Y4GeSeS2 [P2/m, #10] / r2SCAN / band center ε_4p − EF of occupied Se states -4.88 eV / 3p orbital population per S atom (occupied states) 4.7 / band center ε_3p − EF of occupied S states -5.28 eV
Cu2HgGeTeSe3 [Cm, #8] / r²SCAN+rVV10 / band center ε_4p − EF of occupied Se states -3.82 eV
rock-salt LaAs [Fm-3m] / r²SCAN+rVV10 / band center ε_4p − EF of occupied As states -1.57 eV
TbCuAs2 [P4/nmm, #129] / r2SCAN / band center ε_4p − EF of occupied As states -3.26 eV
Chevrel-phase UMo6S8 / r2SCAN / band center ε_3p − EF of occupied S states -4.04 eV
La6BiP2S3 [C2/m, #12] / r²SCAN+rVV10 / band center ε_6p − EF of occupied Bi states -2.16 eV / 3p orbital population per P atom (occupied states) 3.8 / band center ε_3p − EF of occupied P states -2.61 eV / 3p orbital population per S atom (occupied states) 4.6 / band center ε_3p − EF of occupied S states -4.42 eV
Ba2YbInSe5 [Cmc21, #36] / r²SCAN+rVV10 / band center ε_5s − EF of occupied In states -5.92 eV / 5p orbital population per In atom (occupied states) 1.6 / 4p orbital population per Se atom (occupied states) 4.9 / band center ε_4p − EF of occupied Se states -1.60 eV
La4SeS3 [Cmmm, #65] / r²SCAN+rVV10 / band center ε_3p − EF of occupied S states -4.67 eV
CuInZrTe3 [Cmcm, #63] / r²SCAN+rVV10 / band center ε_4d − EF of occupied Zr states -3.03 eV / 5s orbital population per Te atom (occupied states) 1.7 / band center ε_5s − EF of occupied Te states -11.70 eV / 5p orbital population per Te atom (occupied states) 4.5 / band center ε_5p − EF of occupied Te states -3.27 eV
La4SnP2 [Cmcm, #63] / r²SCAN+rVV10 / band center ε_5p − EF of occupied Sn states -1.32 eV / 3p orbital population per P atom (occupied states) 3.8 / band center ε_3p − EF of occupied P states -2.58 eV
Y6PdP2Se3 [C2/m, #12] / r2SCAN / band center ε_4p − EF of occupied Se states -4.64 eV
Ag2SiTe3 [Imm2, #44] / r²SCAN+rVV10 / band center ε_5p − EF of occupied Te states -3.10 eV
Y2CSb [P63/mmc] / r2SCAN / band center ε_5p − EF of occupied Sb states -2.50 eV
La6GeP2Te3 [C2/m, #12] / r²SCAN+rVV10 / band center ε_5p − EF of occupied Te states -3.48 eV
Y8As3PTe4 [R-3m, #166] / r²SCAN+rVV10 / band center ε_3p − EF of occupied P states -3.44 eV / 5s orbital population per Te atom (occupied states) 1.6 / band center ε_5s − EF of occupied Te states -12.45 eV / 5p orbital population per Te atom (occupied states) 4.6 / band center ε_5p − EF of occupied Te states -4.07 eV
ZnGe2As3 [Cc] / r2SCAN / band center ε_4s − EF of occupied As states -11.85 eV / 4p orbital population per As atom (occupied states) 3.7 / band center ε_4p − EF of occupied As states -4.05 eV